With SevenNet-0 (machine-learned potential), we obtain for Cs4GaPCl12 in R-3m (remark: doubtful: it relaxed to a cell whose proportions differ from the given one's by over 8%) a volume of the unit cell (hexagonal axes) of 1865 Å³ and a number of formula units Z of 3.

With DFT-r2SCAN, we obtain for LaYH4 in P4/mmm a volume of the unit cell of 80.22 Å³ and a number of formula units Z of 1.

With DFT-r2SCAN, we obtain for Li5TaO5 in #12 a cell volume (Z = 2) of 212.8 Å³.

With DFT-r2SCAN, we obtain for In(SeO3)(OH) in P-1 a cell volume of 365.4 Å³, a number of atoms in the cell of 28 and a volume per atom of 13.05 Å³.

Calculations on Ba4Pd8P3NSb4 in #107 with DFT-PBEsol yield a volume of the unit cell of 882.9 Å³, a number of atoms in the cell of 40 and a volume per atom of 22.07 Å³.

Calculations on Br in #71 with rVV10 yield a cell volume of 59.86 Å³ and a number of atoms in the cell of 2.

With DFT-PBEsol, we obtain for Ti3MoSi2 in #123 a unit cell volume (Z = 1) of 88.17 Å³ and a volume per atom of 14.69 Å³.

With r2SCAN+rVV10, we obtain for CuHgSeI in Pbam a cell volume (Z = 4) of 441.1 Å³ and a volume per atom of 27.57 Å³.

With MACE-MPA-0 (machine-learned potential), we obtain for ZrMnGaC in #187 a cell volume (8 atoms) of 111.0 Å³.

Calculations on Zr6RuSb2 in #174 with DFT-r2SCAN yield a unit cell volume (Z = 1) of 198.9 Å³.

Calculations on Al5O3N3 in Pmm2 with DFT-r2SCAN yield a cell volume V of 124.1 Å³ and a number of atoms in the cell of 11.

Calculations on Nb2SbS10 in #18 with r2SCAN+D4 yield a cell volume (52 atoms) of 1449 Å³ and a volume per atom of 27.86 Å³.

With r2SCAN+U+rVV10, we obtain for CrC3O6 in #2 a unit cell volume (Z = 8) of 843.2 Å³ and a volume per atom of 10.54 Å³.

Calculations on Lu4CoSn8 in Pmm2 with DFT-PBE yield a cell volume V of 316.0 Å³ and a number of formula units Z of 1.

Calculations on Bi2ZnO5 in Pbca with DFT-r2SCAN yield a cell volume of 892.2 Å³, a number of formula units Z of 8 and a volume per atom of 13.94 Å³.

With DFT-r2SCAN, we obtain for YRuIrP2 in #119 a cell volume V (10 atoms) of 154.9 Å³ and a volume per atom of 15.49 Å³.

Calculations on Mn3Cu4Ge2 in #189 with DFT-r2SCAN yield a unit cell volume of 119.5 Å³ and a number of atoms in the cell of 9.

Calculations on Cd4SnSe5 in I4/mmm with DFT-r2SCAN yield a volume of the unit cell (Z = 2) of 475.0 Å³.

Calculations on Cs2AgHgBr6 in I4/mmm with r2SCAN+rVV10 yield a unit cell volume (20 atoms) of 659.0 Å³.

Calculations on Mn2InGa2 in Cmmm with HISS (remark: not the ground state; doubtful: it relaxed to a cell whose proportions differ from the given one's by over 8%) yield a cell volume V of 184.3 Å³ and a number of atoms in the cell of 10.

With vdW-DF-cx, we obtain for Rh2O3 in R-3c a unit-cell volume (hexagonal axes) of 315.3 Å³ and a number of formula units Z of 6.

With OFR2, we obtain for Ti4Pd in #139 a cell volume (Z = 2) of 162.2 Å³.

Calculations on ScInAl2N4 in P-4m2 with DFT-HSE06 yield a unit-cell volume of 100.3 Å³, a number of formula units Z of 1 and a volume per atom of 12.53 Å³.

With DFT-r2SCAN, we obtain for Cu16Fe8RhSi7Se32 in #5 a volume of the unit cell (Z = 2) of 2693 Å³ and a volume per atom of 21.04 Å³.